First-principles data

r2SCAN meta-GGA gives Yb5Ni4Sn10 (space group P4/mbm, No. 127) a mean Bader atomic volume of ytterbium of 17.4 Å3, a mean Bader atomic volume of nickel of 16.7 Å3 and a mean Bader atomic volume of tin of 27.0 Å3.